[DFT (r2SCAN)] palladium gallium telluride (Pd2GaTe) [Pmmn, orthorhombic]: volume of the unit cell = 152.1 Å³, number of formula units Z = 2
[HISS] intermetallic Mg2Pt9Ru [P4/mmm, tetragonal]: unit cell volume = 177.5 Å³, number of formula units Z = 1
[PET-OMAD-S (machine-learned potential)] NbC (niobium carbide) [P63/mmc, hexagonal]: volume of the conventional unit cell = 89.99 Å³, number of formula units Z = 4
[DFT (PBEsol)] indium gallium aluminum phosphide (InGa3Al3P7) [Cm, monoclinic]: conventional cell volume = 586.4 Å³, number of atoms in the cell = 28, volume per atom = 20.94 Å³